Calculated properties

At the r2SCAN level, AuZn15 (P-6m2) shows a states at the Fermi level of 0.16 per eV per atom. According to r2SCAN, Ta5Mo4Ni (P4/mmm) has a states at the Fermi level of 0.67 per eV per atom.